crystal; symmetry; theory; result
C12H16Cl3N8Ru; C2/c; r2SCAN+rVV10; "4d orbital population per Ru atom (occupied states) 6.5; occupied Ru 4d band centre relative to the VBM -2.29 eV; 2p orbital population per C atom (occupied states) 2.7; occupied C 2p band centre relative to the VBM -6.09 eV; 2p orbital population per N atom (occupied states) 3.6; occupied N 2p band centre relative to the VBM -6.64 eV"
Bi2FeGaO6; Cm; r2SCAN+U; "6s orbital population per Bi atom (occupied states) 1.8; occupied Bi 6s band centre relative to the VBM -8.40 eV; 6p orbital population per Bi atom (occupied states) 1.3; occupied Bi 6p band centre relative to the VBM -3.51 eV; 3d orbital population per Fe atom (occupied states) 5.7; occupied Fe 3d band centre relative to the VBM -5.40 eV"
C34H30N2NiO12; P-1; r2SCAN+rVV10; "2p orbital population per C atom (occupied states) 2.7; occupied C 2p band centre relative to the VBM -5.21 eV; 2p orbital population per O atom (occupied states) 4.8; occupied O 2p band centre relative to the VBM -4.36 eV"
Cu2PdTe6; P-31m; r2SCAN+rVV10; "5p orbital population per Te atom (occupied states) 4.2; EF-referenced center of mass of the occupied Te 5p partial DOS -3.35 eV"
Tl2CdBr2F2; I4/mmm; r2SCAN+rVV10; "4p orbital population per Br atom (occupied states) 5.4; occupied Br 4p band centre relative to the VBM -1.72 eV; 2p orbital population per F atom (occupied states) 5.7; occupied F 2p band centre relative to the VBM -3.49 eV"
La3CoGa10; Pmmm; r²SCAN; "5d orbital population per La atom (occupied states) 2.1; EF-referenced center of mass of the occupied La 5d partial DOS -2.12 eV; 4f orbital population per La atom (occupied states) 0.1; EF-referenced center of mass of the occupied La 4f partial DOS -1.49 eV; 3d orbital population per Co atom (occupied states) 8.0; EF-referenced center of mass of the occupied Co 3d partial DOS -1.18 eV"
GaCrIrO6; P42nm; r2SCAN+U; "5d orbital population per Ir atom (occupied states) 6.3; occupied Ir 5d band centre relative to the VBM -4.23 eV; 2p orbital population per O atom (occupied states) 4.8; occupied O 2p band centre relative to the VBM -3.84 eV"
Ba2Pd2Ag15; R-3m; r²SCAN; "5p orbital population per Ba atom (occupied states) 6.0; EF-referenced center of mass of the occupied Ba 5p partial DOS -13.84 eV; 4d orbital population per Pd atom (occupied states) 9.6; EF-referenced center of mass of the occupied Pd 4d partial DOS -1.99 eV; 4d orbital population per Ag atom (occupied states) 9.9; EF-referenced center of mass of the occupied Ag 4d partial DOS -4.80 eV"
Rb4YPu3O12; Immm; r2SCAN+U; "5f orbital population per Pu atom (occupied states) 4.7; occupied Pu 5f band centre relative to the VBM -1.88 eV; 2p orbital population per O atom (occupied states) 4.7; occupied O 2p band centre relative to the VBM -2.36 eV"
Cs3AuBrF; P21/m; r2SCAN+rVV10; "5p orbital population per Cs atom (occupied states) 6.0; occupied Cs 5p band centre relative to the VBM -7.11 eV; 5d orbital population per Au atom (occupied states) 10; occupied Au 5d band centre relative to the VBM -0.99 eV; 4p orbital population per Br atom (occupied states) 5.8; occupied Br 4p band centre relative to the VBM -1.36 eV"
Y2Mn4Ga3C3; C2; r²SCAN; "4d orbital population per Y atom (occupied states) 2.2; 3d orbital population per Mn atom (occupied states) 5.6; EF-referenced center of mass of the occupied Mn 3d partial DOS -2.87 eV; 4s orbital population per Ga atom (occupied states) 1.0; EF-referenced center of mass of the occupied Ga 4s partial DOS -7.07 eV; 4p orbital population per Ga atom (occupied states) 2.4"
BaMg6Al2; P4/mmm; r²SCAN; "5p orbital population per Ba atom (occupied states) 6.0; EF-referenced center of mass of the occupied Ba 5p partial DOS -13.56 eV; 3p orbital population per Al atom (occupied states) 3.3; EF-referenced center of mass of the occupied Al 3p partial DOS -1.80 eV"
Y3MgIr2PdZn2; Amm2; r²SCAN; "3d orbital population per Zn atom (occupied states) 10; EF-referenced center of mass of the occupied Zn 3d partial DOS -7.31 eV"
BaNi2In3; Cmcm; r²SCAN; "5p orbital population per Ba atom (occupied states) 5.9; EF-referenced center of mass of the occupied Ba 5p partial DOS -14.00 eV; 3d orbital population per Ni atom (occupied states) 8.9; EF-referenced center of mass of the occupied Ni 3d partial DOS -1.58 eV; 5s orbital population per In atom (occupied states) 1.2; EF-referenced center of mass of the occupied In 5s partial DOS -5.91 eV"
Ba2LaIrO6; R-3; r²SCAN; "5d orbital population per Ir atom (occupied states) 6.2; EF-referenced center of mass of the occupied Ir 5d partial DOS -4.60 eV; 2p orbital population per O atom (occupied states) 4.9; EF-referenced center of mass of the occupied O 2p partial DOS -3.44 eV"
Pd5In2Sb; I4/mmm; r²SCAN; "4d orbital population per Pd atom (occupied states) 9.4; EF-referenced center of mass of the occupied Pd 4d partial DOS -2.96 eV; 5s orbital population per In atom (occupied states) 1.0; EF-referenced center of mass of the occupied In 5s partial DOS -6.67 eV; 5p orbital population per In atom (occupied states) 2.0; EF-referenced center of mass of the occupied In 5p partial DOS -3.91 eV"
Na3Pu3SnS8; R-3m; r²SCAN; "3p orbital population per S atom (occupied states) 4.7; EF-referenced center of mass of the occupied S 3p partial DOS -2.98 eV"
LiCo6P4; P-6m2; r²SCAN; "3d orbital population per Co atom (occupied states) 8.0; EF-referenced center of mass of the occupied Co 3d partial DOS -2.28 eV; 3p orbital population per P atom (occupied states) 3.7; EF-referenced center of mass of the occupied P 3p partial DOS -5.32 eV"
La2AgAu4Si3; P-4m2; r²SCAN; "5d orbital population per Au atom (occupied states) 9.5; EF-referenced center of mass of the occupied Au 5d partial DOS -5.47 eV; 3p orbital population per Si atom (occupied states) 3.1; EF-referenced center of mass of the occupied Si 3p partial DOS -3.46 eV"
Bi2TeS5; Cmcm; r2SCAN+rVV10; "3p orbital population per S atom (occupied states) 4.6; occupied S 3p band centre relative to the VBM -2.11 eV"
CaYGa2; Amm2; r²SCAN; "4d orbital population per Y atom (occupied states) 1.9; EF-referenced center of mass of the occupied Y 4d partial DOS -1.51 eV; 4s orbital population per Ga atom (occupied states) 1.2; EF-referenced center of mass of the occupied Ga 4s partial DOS -5.96 eV; 4p orbital population per Ga atom (occupied states) 2.7; EF-referenced center of mass of the occupied Ga 4p partial DOS -1.59 eV"
ordered In0.4Ga0.4Al0.2; P4/mbm; r²SCAN; "4p orbital population per Ga atom (occupied states) 2.1; EF-referenced center of mass of the occupied Ga 4p partial DOS -3.85 eV; 3p orbital population per Al atom (occupied states) 1.8; EF-referenced center of mass of the occupied Al 3p partial DOS -3.88 eV"
VCl4; P-1; r2SCAN+U+rVV10; "3d orbital population per V atom (occupied states) 3.4; occupied V 3d band centre relative to the VBM -3.31 eV; 3p orbital population per Cl atom (occupied states) 5.3; occupied Cl 3p band centre relative to the VBM -3.06 eV"
La4RuRh2; C2/m; r²SCAN; "4d orbital population per Rh atom (occupied states) 8.3; EF-referenced center of mass of the occupied Rh 4d partial DOS -2.39 eV"
BaPbTeO6; P312; r²SCAN; "5s orbital population per Te atom (occupied states) 0.7; occupied Te 5s band centre relative to the VBM -8.95 eV; 5p orbital population per Te atom (occupied states) 1.2; occupied Te 5p band centre relative to the VBM -4.60 eV; 2p orbital population per O atom (occupied states) 5.0; occupied O 2p band centre relative to the VBM -1.83 eV"
Gd2GeWO8; I-4; r²SCAN; "5d orbital population per Gd atom (occupied states) 1.1; occupied Gd 5d band centre relative to the VBM -3.01 eV; 4f orbital population per Gd atom (occupied states) 7.1; occupied Gd 4f band centre relative to the VBM -2.21 eV; 4s orbital population per Ge atom (occupied states) 0.6; occupied Ge 4s band centre relative to the VBM -6.23 eV"
ZrFe4Ir; F-43m; r²SCAN; "4d orbital population per Zr atom (occupied states) 3.2; EF-referenced center of mass of the occupied Zr 4d partial DOS -2.75 eV; 3d orbital population per Fe atom (occupied states) 6.7; EF-referenced center of mass of the occupied Fe 3d partial DOS -2.72 eV; 5d orbital population per Ir atom (occupied states) 8.0; EF-referenced center of mass of the occupied Ir 5d partial DOS -2.99 eV"
Li2Ba3PaO6; P-3m1; r²SCAN; "5p orbital population per Ba atom (occupied states) 5.9; EF-referenced center of mass of the occupied Ba 5p partial DOS -14.26 eV; 6d orbital population per Pa atom (occupied states) 1.7; EF-referenced center of mass of the occupied Pa 6d partial DOS -5.30 eV; 5f orbital population per Pa atom (occupied states) 1.6; EF-referenced center of mass of the occupied Pa 5f partial DOS -4.14 eV"
Ti4AlC2Bi; P-6m2; r²SCAN; "3d orbital population per Ti atom (occupied states) 2.8; EF-referenced center of mass of the occupied Ti 3d partial DOS -2.49 eV; 3p orbital population per Al atom (occupied states) 2.3; EF-referenced center of mass of the occupied Al 3p partial DOS -2.43 eV; 2p orbital population per C atom (occupied states) 3.4; EF-referenced center of mass of the occupied C 2p partial DOS -3.68 eV"
CuRhSe2; R-3m; r²SCAN; "3d orbital population per Cu atom (occupied states) 9.7; occupied Cu 3d band centre relative to the VBM -2.01 eV; 4d orbital population per Rh atom (occupied states) 8.0; occupied Rh 4d band centre relative to the VBM -2.55 eV; 4p orbital population per Se atom (occupied states) 4.5; occupied Se 4p band centre relative to the VBM -3.67 eV"
MoNi9Sn2; P4/mmm; r²SCAN; "5p orbital population per Sn atom (occupied states) 3.0; EF-referenced center of mass of the occupied Sn 5p partial DOS -4.78 eV"
Ba2MgSn3; Cm; r²SCAN; "5p orbital population per Ba atom (occupied states) 6.0; EF-referenced center of mass of the occupied Ba 5p partial DOS -14.21 eV; 5s orbital population per Sn atom (occupied states) 1.6; EF-referenced center of mass of the occupied Sn 5s partial DOS -7.41 eV; 5p orbital population per Sn atom (occupied states) 3.5; EF-referenced center of mass of the occupied Sn 5p partial DOS -2.11 eV"